First-principles data

Calculations on CaZrWO6 (P-31c) with r2SCAN yield an E(VB) − E(VB−1) of 0.00 eV.